r2SCAN gives Ca2ScRuO6 in P21/c, monoclinic a conduction-band effective mass of 1.00 m_e.
N12 predicts that RbB2NbO6 in R-3, rhombohedral (remark: doubtful) has a conduction-band effective mass of 1.15 m_e.
AM05 predicts that HfSiGe2O8 in Pmmm, orthorhombic has a conduction-band effective mass of 0.37 m_e.
r2SCAN gives Zn6Ta3VO16 in Cm (remark: doubtful) a conduction-band effective mass of 8.39 m_e.
r²SCAN+rVV10 predicts that Cs3Sm2TbS6 in C2/m, monoclinic has a conduction-band effective mass of 0.49 m_e.
rVV10 gives YLuGa2Te6 in Cm, monoclinic (remark: doubtful: the gap is so narrow that the bands may be inverted) a conduction-band effective mass of 0.36 m_e.
r²SCAN+SOC gives TlGa2AlAs4 in I-42m, tetragonal a conduction-band effective mass of 0.04 m_e.
r²SCAN+rVV10 predicts that Ba3InS4Cl in I4/mcm, tetragonal has a conduction-band effective mass of 0.53 m_e.
HISS predicts that C32H30O8S2 in P-1 (at 1 GPa) (remark: doubtful: the k-points may have missed a band edge, or a crossing of bands) has a conduction-band effective mass of 3.56 m_e.
r2SCAN gives Pb4SSe2Te in P2/m, monoclinic (remark: doubtful) a conduction-band effective mass of 0.16 m_e.
LDA predicts that AgBC4N4 (silver tetracyanoborate) in P-43m, cubic has a conduction-band effective mass of 2.74 m_e.
r²SCAN+rVV10 predicts that SnO in Pmn21 has a conduction-band effective mass of 0.34 m_e.
r2SCAN predicts that K4(O2)6Br in Im-3, cubic has a conduction-band effective mass of 3.90 m_e.
r²SCAN+rVV10 predicts that RbPbSbBr6 in P312, trigonal has a conduction-band effective mass of 0.75 m_e.
r²SCAN+rVV10 gives K2IBr in Pmmn a conduction-band effective mass of 0.37 m_e.
r²SCAN+rVV10 predicts that Na3PuSb2Se6 in C2/m, monoclinic has a conduction-band effective mass of 38.00 m_e.